Task: estimate the r2SCAN meta-GGA result for orthorhombic TiWPt<sub>2</sub>Al<sub>4</sub> [Pmm2] (under biaxial strain of -3% in the (001) plane).
Answer: longest Pt bond length in the first coordination shell 2.893 Å and strain perpendicular to the (001) plane 2.640 %